PET-MAD, harmonic (on a structure that the potential relaxed and DFT didn't) gives hexagonal CsZnSb [P6₃/mmc, no. 194] (element: Cs) a MLIP ratio of the top to the bottom of the first phonon gap (1 if gapless) of 1.15, a vibrational zero-point energy calculated with a machine learning force field of 18.0 meV/atom, a vibrational entropy at 298 K by a learned potential of 143.4 J/(mol K), a harmonic heat capacity at 298 K by a learned potential of 73.2 J/(mol K), a cesium phonon band centre from a machine-learned interatomic potential of 58 1/cm and a one-dimensional root-mean-square displacement of cesium at 298 K (MLIP) of 0.141 Å.
In the lab, Ag2S (P21/c) shows a heat capacity of 76.233 J/(mol K) (298.15 K). In the lab, Ag2S (orthorhombic, P21/c) shows a standard entropy of 145.6 J/(mol K) (298.15 K). PET-MAD, harmonic (on a structure that the potential relaxed and DFT didn't) predicts that tetragonal Ag₂S (silver sulfide) [P4/nmm, no. 129] has a MLIP ratio of the top to the bottom of the first phonon gap (1 if gapless) of 1.54, a vibrational zero-point energy calculated with a machine learning force field of 25.7 meV/atom, a vibrational entropy at 298 K by a learned potential of 131.4 J/(mol K) and a harmonic heat capacity at 298 K by a learned potential of 70.8 J/(mol K).
PET-OMat, harmonic (on a structure that the potential relaxed and DFT didn't) predicts that FeRhF8 [C2/m] has a MLIP ratio of the top to the bottom of the first phonon gap (1 if gapless) of 1.09, a vibrational zero-point energy calculated with a machine learning force field of 53.3 meV/atom, a vibrational entropy at 298 K by a learned potential of 268 J/(mol K) and a harmonic heat capacity at 298 K by a learned potential of 206 J/(mol K).
a learned potential, harmonic, on a structure that the potential relaxed and DFT didn't gives hexagonal RbAgSe [P6₃/mmc, no. 194] (element: Rb) a MLIP ratio of the top to the bottom of the first phonon gap (1 if gapless) of 1.27, a vibrational zero-point energy calculated with a machine learning force field of 18.2 meV/atom, a vibrational entropy at 298 K by a learned potential of 140.7 J/(mol K), a rubidium phonon band centre from a machine-learned interatomic potential of 79 1/cm and a one-dimensional root-mean-square displacement of rubidium at 298 K (MLIP) of 0.134 Å.
a learned potential, harmonic, on a structure that the potential relaxed and DFT didn't gives orthorhombic Ti₄NiH₅ [Imm2, no. 44] (element: H) a MLIP ratio of the top to the bottom of the first phonon gap (1 if gapless) of 3.48, a vibrational zero-point energy calculated with a machine learning force field of 138.4 meV/atom, a vibrational entropy at 298 K by a learned potential of 159 J/(mol K) and a hydrogen phonon band centre from a machine-learned interatomic potential of 1291 1/cm.
a learned potential, harmonic, on a structure that the potential relaxed and DFT didn't gives tetragonal BaCdTl₃ [I4mm, no. 107] (element: Ba) a MLIP ratio of the top to the bottom of the first phonon gap (1 if gapless) of 1.22, a vibrational zero-point energy calculated with a machine learning force field of 13.0 meV/atom, a vibrational entropy at 298 K by a learned potential of 278.5 J/(mol K), a barium phonon band centre from a machine-learned interatomic potential of 62 1/cm and a one-dimensional root-mean-square displacement of barium at 298 K (MLIP) of 0.137 Å.
a learned potential, harmonic, on a structure that the potential relaxed and DFT didn't gives trigonal KNaLi₂S₂O₈ [P3, no. 143] a MLIP ratio of the top to the bottom of the first phonon gap (1 if gapless) of 1.03, a vibrational zero-point energy calculated with a machine learning force field of 86.1 meV/atom and a vibrational entropy at 298 K by a learned potential of 267 J/(mol K).
a learned potential, harmonic, on a structure that the potential relaxed and DFT didn't predicts that LiWSbO6 [P42nm] has a MLIP ratio of the top to the bottom of the first phonon gap (1 if gapless) of 1.02, a vibrational zero-point energy calculated with a machine learning force field of 75.3 meV/atom and a vibrational entropy at 298 K by a learned potential of 153.9 J/(mol K).
a learned potential, harmonic, on a structure that the potential relaxed and DFT didn't gives orthorhombic MgNbGe [Pnma, no. 62] (element: Ge) a MLIP ratio of the top to the bottom of the first phonon gap (1 if gapless) of 1.05, a vibrational zero-point energy calculated with a machine learning force field of 38.5 meV/atom, a vibrational entropy at 298 K by a learned potential of 85.5 J/(mol K), a germanium phonon band centre from a machine-learned interatomic potential of 182 1/cm and a one-dimensional root-mean-square displacement of germanium at 298 K (MLIP) of 0.074 Å.
a learned potential, harmonic, on a structure that the potential relaxed and DFT didn't predicts that monoclinic BaBe₂(PO₄)₂ [C2/c, no. 15] (element: Ba) has a MLIP ratio of the top to the bottom of the first phonon gap (1 if gapless) of 1.02, a vibrational zero-point energy calculated with a machine learning force field of 102.2 meV/atom, a vibrational entropy at 298 K by a learned potential of 192 J/(mol K), a barium phonon band centre from a machine-learned interatomic potential of 99 1/cm and a one-dimensional root-mean-square displacement of barium at 298 K (MLIP) of 0.085 Å.
a learned potential, harmonic, on a structure that the potential relaxed and DFT didn't gives tetragonal CaBeAl₂Si [I4mm, no. 107] a MLIP ratio of the top to the bottom of the first phonon gap (1 if gapless) of 1.17, a vibrational zero-point energy calculated with a machine learning force field of 51.5 meV/atom and a vibrational entropy at 298 K by a learned potential of 110.5 J/(mol K).
Experiment gives AgI (iodargyrite, P63mc) a standard entropy of 115.5 J/(mol K) (298 K). Experiment gives AgI (phase not stated) a heat capacity of 56.82 J/(mol K) (298 K). PET-MAD, harmonic (on a structure that the potential relaxed and DFT didn't) gives AgI [Pnma] a MLIP ratio of the top to the bottom of the first phonon gap (1 if gapless) of 1, a vibrational zero-point energy calculated with a machine learning force field of 12.7 meV/atom, a vibrational entropy at 298 K by a learned potential of 115.6 J/(mol K) and a harmonic heat capacity at 298 K by a learned potential of 49.2 J/(mol K).